{"compound": "GaN", "space_group": "P6cc", "method": "r²SCAN", "total magnetization per formula unit [Bohr magnetons]": 0.00}